DFT results

Calculations on TiNb₃Co₇Al (space group R3m, No. 160) with PBEsol+DMFT yield a Sommerfeld coefficient γ of 54.95 mJ/(mol K²).